DFT results

Calculations on N on O's site in SrAl4O7 (C2/c) (site 8f at 0.19 0.45 0.1, in the growth that favours it most) with r2SCAN with HSE06 band edges yield a formation energy ΔEf with the Fermi level at the center of the bandgap of 1.65 eV.

Calculations on the monoclinic AuAgCuIn₃(110) surface (#12) (4.7 Å film) with HSE06 yield a computed E_gap of 0.00 eV.

With HSE06, we obtain for the monoclinic Ca₂W₃O₈(223̄) surface (#8) (outermost layer WO₂ (out of Ca₂W₃O₈), subsurface Ca₂W₂O₆ (out of Ca₂W₃O₈) and Ca₂W₃O₈, from the bulk band edges) a surface electron affinity χ of 2.68 eV.

With r2SCAN, we obtain for Ba2AuIn (P21/m) a C_abs/V of a small sphere in water (400–700 nm) of 30 μm²/μm³ and a C_abs/V of a small sphere in water (700–1350 nm) of 7.9 μm²/μm³.

Calculations on monoclinic Y₆PdAs₂Se₃ (#12) with r2SCAN yield a single-crystal elastic constant C44 of 68.6 GPa, a single-crystal elastic constant C55 of 33.4 GPa, a single-crystal elastic constant C66 of 33.8 GPa, a single-crystal elastic constant C15 of 11.2 GPa, a single-crystal elastic constant C25 of -7.3 GPa and a single-crystal elastic constant C35 of -7.2 GPa.

Calculations on monoclinic Ca₂Bi₂O₂S₃ (#12) with r2SCAN yield a mass-specific isochoric heat capacity at 298 K of 0.323 J/g·K.

With HSE06 + SOC, we obtain for holes in Ag3(SO4)F (P-43m) a Seebeck coefficient at 900 K and a carrier concentration of 1e+18 cm⁻³ of 811 μV K⁻¹, a Seebeck coefficient at 900 K and a carrier concentration of 1e+19 cm⁻³ of 612 μV K⁻¹, a Seebeck coefficient at 900 K and a carrier concentration of 1e+20 cm⁻³ of 416 μV K⁻¹ and a Seebeck coefficient at 900 K and a carrier concentration of 1e+21 cm⁻³ of 231 μV K⁻¹.

With r2SCAN, we obtain for tetragonal V₂NiPd (#123) a formation enthalpy of -0.18 eV atom⁻¹.

With r2SCAN, we obtain for rhombohedral Al₂Ti₅N₃ (#166) an ε2^inter(3 eV) of 12 and an ε2^inter(5 eV) of 12.

Calculations on a F substitutional on O (F_O) in triclinic AgBi₃O₂(PO₄)₂ (#1) (site 1a at 0.82 0.35 0.01) with r2SCAN with HSE06 band edges yield a zero-phonon line (ZPL) for hole capture at q = 0 of 2.72 eV, a lattice relaxation energy for hole capture by the 0 charge state of 1.37 eV, an average phonon energy ⟨ħω⟩ for hole trapping at a defect of charge 0 of 40 meV, a lower bound to the Huang-Rhys S factor for hole capture at a centre in charge state 0 of 34.3, a classical activation energy for non-radiative capture of a hole by the defect with charge 0 of 0.33 eV and a peak photon energy emitted if hole capture by the 0 charge state is radiative of 1.35 eV.

With PBEsol, we obtain for the (010) surface of Sr2Cu (C2/m) (8.6 Å film) a WF of 2.77 eV.

Calculations on tetragonal YSc₃Pd₄ (#123) with r2SCAN yield an a of 4.710 Å, a c-axis lattice parameter of 6.771 Å, a density ρ of 7.180 g/cm^3 and a mean NN distance of 2.873 Å.

Calculations on BaLa2MgCo (P4/mmm) with r2SCAN yield a number of electrons in occupied 5p states per Ba atom of 5.9, a barium 5p band centre (filled states only, Fermi level at zero) of -14.30 eV, a number of electrons in occupied 5d states per La atom of 2.6, a lanthanum 5d band centre (filled states only, Fermi level at zero) of -1.48 eV, a number of electrons in occupied 4f states per La atom of 0.2 and a lanthanum 4f band centre (filled states only, Fermi level at zero) of -1.22 eV.

With r2SCAN+U, we obtain for CaMgCoF6 (P-31c) a square root of the c-axis mean-square displacement (MSD) of Ca at 298 K of 0.080 Å, a root-mean-square displacement of calcium perpendicular to the c axis at 298 K of 0.090 Å, a square root of the c-axis mean-square displacement (MSD) of Mg at 298 K of 0.099 Å, a root-mean-square displacement of magnesium perpendicular to the c axis at 298 K of 0.082 Å, a square root of the c-axis mean-square displacement (MSD) of Co at 298 K of 0.103 Å and a root-mean-square displacement of cobalt perpendicular to the c axis at 298 K of 0.079 Å.

Calculations on BaCaMg2 (P4/mmm) with r2SCAN yield a softest optical mode frequency at q = 0 (negative if unstable) of 13.36 cm^-1.

With r2SCAN, we obtain for orthorhombic TaNiAl (#74) a plasma energy of 3.21 eV, an rms electron group velocity at EF of 3.03 ×10⁵ m/s, a resistivity–mean free path product (ρλ) of 16.3 ×10⁻¹⁶ Ω m², a lowest free-carrier plasma energy of 3.05 eV, a plasma frequency along the direction where it is highest of 3.31 eV and a resistivity scaling figure of merit ρλ for the best axis of 14.9 ×10⁻¹⁶ Ω m².